## Y3NiZn3Ge2 (yttrium nickel zinc germanide) (P-62m, no. 189)
linear response in PBEsol results
total EPC strength: 0.32